Simulation summary

DFT (r2SCAN) predicts that magnesium germanium nitride (R3m) has a cell volume (hexagonal axes) of 143.1 Å³ and a number of formula units Z of 3.
DFT (r2SCAN) gives V3La5N10 (P4mm) a cell volume of 250.7 Å³ and a number of formula units Z of 1.
DFT-PBEsol predicts that HgP2 (P43212) has a cell volume (24 atoms) of 543.4 Å³.
DFT (r2SCAN) gives NaF3 (R-3m) a cell volume (hexagonal axes, 12 atoms) of 182.4 Å³ and a volume per atom of 15.20 Å³.